La3IrAu (Cmcm)
functional: r²SCAN
volume: 30.4 Å³ per atom

Y3AuZn2 (P-3m1)
functional: MACE-MPA-0 (machine-learned potential)
formation energy: -0.53 eV per atom

V₂PtTe₆, neutral Te vacancy (Vac_Te) (next to 1 Pt and 2 V) in a sheet, 27-atom host supercell
functional: r²SCAN
density of states within about 0.4 eV of the Fermi level: 0.404 states/eV per atom
spin polarisation near the Fermi level: 51.42 %
largest spin moment on one atom: 1.914 μB

In2Bi2Se5 (P-3m1)
functional: PET-OMat-S (machine-learned potential)
remark: doubtful: it includes the strain energy of another functional's geometry
formation energy: -0.40 eV per atom

VAg₃Se₄ (P-43m)
functional: r²SCAN+rVV10
mean on site force constant (Ag): 78 N/m
mean on site force constant (V): 234 N/m
mean on site force constant (Se): 136 N/m

Ga₄Sb₃As (P-43m), Dy substitutional on Ga (Dy_Ga), at the chemical potential limit most favorable to the defect
functional: r²SCAN+rVV10 with HSE06 band edges
formation energy with Fermi level in mid gap: 2.70 eV

AuYGe (P6₃mc), CB electrons
functional: r²SCAN+SOC
remark: The undoped crystal's own electrons and holes change the coefficient by 10 μV/K or more up to 10²¹ per cm³ at 300 K, up to 10²¹ at 600 K and up to 10²¹ at 900 K, and the second set's often at heavier doping and lower temperature too. Those values hang on the overlap, and on giving electrons and holes the same relaxation time. r2SCAN can close a real gap. HSE06 gives these bands no gap
Seebeck coefficient at 300 K (doping 1e+18 per cm³): -29 μV/K
Seebeck coefficient at 300 K (doping 1e+19 per cm³): -30 μV/K
Seebeck coefficient at 300 K (doping 1e+20 per cm³): -41 μV/K
Seebeck coefficient at 300 K (doping 1e+21 per cm³): -65 μV/K

HgCdSTe (Pmm2)
functional: Hartree-Fock+SOC
volume: 32.4 Å³ per atom